Computed values

At the PBEsol level, Cs₂NaInBr₆ (Fm-3m) shows a formation energy of -1.54 eV per atom. At the r²SCAN+rVV10 level, CeCl₆F₂ (P-1) shows a formation energy of -1.78 eV per atom. According to MACE-MPA-0 (machine-learned potential), MgPb₂ZnTe₄ (R3m) has a formation energy of -0.45 eV per atom. At the r2SCAN level, PdPt₈Cu₂ (C2/m) shows a formation energy of -0.09 eV per atom. At the optB88-vdW level, ZrMoSe4 (Cm) (remark: doubtful: it includes the strain energy of another functional's geometry) shows a formation energy of -0.87 eV per atom. According to r2SCAN, BaY2TiO6 (P63/mcm) has a formation energy of -3.49 eV per atom. According to r2SCAN, Fr2Si4O9 (C2/m) has a formation energy of -2.83 eV per atom. At the PET-OMat-S (machine-learned potential) level, SrRhCoSi2 (I-4m2) shows a formation energy of -0.70 eV per atom. At the r2SCAN level, RuSi₃ (C2/m) shows a formation energy of -0.13 eV per atom. At the PBEsol+D3(BJ) level, C₂₅H₂₃NSe (C2) (remark: doubtful: it includes the strain energy of another functional's geometry) shows a formation energy of 0.00 eV per atom. According to r²SCAN+rVV10, RbK₂Br₃ (P-3m1) has a formation energy of -1.98 eV per atom. According to r²SCAN+rVV10, Na₃GdI₃Br₃ (Cm) has a formation energy of -1.71 eV per atom. At the r2SCAN level, TiGe₂N₄ (Imma) shows a formation energy of -0.52 eV per atom. At the r2SCAN level, Lu₂YSiC (Cmcm) shows a formation energy of -0.61 eV per atom. At the r²SCAN+rVV10 level, Sr₃CeTh₂As₆ (C2/m) shows a formation energy of -1.58 eV per atom. At the r²SCAN+rVV10 level, SmAg(C2O4)(SO4)·2H2O (P21/c) shows a formation energy of -1.59 eV per atom. At the r²SCAN+rVV10 level, TiGeTe (P4/nmm) shows a formation energy of -0.65 eV per atom. At the r2SCAN level, LaAl₂B₂ (P-3m1) shows a formation energy of -0.20 eV per atom. According to r²SCAN+rVV10, Ba₈As₂P₃ (Cmmm) has a formation energy of -1.21 eV per atom. According to r2SCAN, Ac₂Fe₃CoSi₄ (P-4m2) has a formation energy of -0.42 eV per atom. In experiments on Mg2Pb (Fm-3m), the formation enthalpy is -52.72 kJ/mol, or -0.1821 eV/atom (antifluorite, 300 K). According to r²SCAN+D3, Mg2Pb (Fm-3m) has a formation energy of -0.17 eV per atom. At the PBEsol level, K₃BiF₆ (R3) shows a formation energy of -2.66 eV per atom. According to r2SCAN, Cs2KPd3F12 (C2) has a formation energy of -2.09 eV per atom. According to r²SCAN+rVV10, BaSe₃ (P2₁2₁2) has a formation energy of -1.21 eV per atom. At the r²SCAN+rVV10 level, Cs3TaS4 (Pnma) shows a formation energy of -1.55 eV per atom. According to r2SCAN, BaLa₂NiO₅ (I4/mcm) has a formation energy of -2.92 eV per atom. At the r²SCAN+rVV10 level, Li8AsCl5 (P-6m2) shows a formation energy of -1.69 eV per atom. According to r²SCAN+U, KNaMnO₂ (C2/c) has a formation energy of -1.59 eV per atom. According to LDA, enargite-type Cu₃PS₄ has a formation energy of -0.36 eV per atom. At the r²SCAN+rVV10 level, SiOSe (Cmc2₁) (spin-unpolarized) shows a formation energy of -1.71 eV per atom. At the r2SCAN level, Sc6Zn5Ge (Cmmm) shows a formation energy of -0.48 eV per atom. At the r²SCAN+rVV10 level, MgZn₄S₅ (I-4m2) shows a formation energy of -1.15 eV per atom.